Rb2AgPuCl6 (space group I4/m) | r²SCAN+U | saturation magnetisation μ_0M_s 0.19 T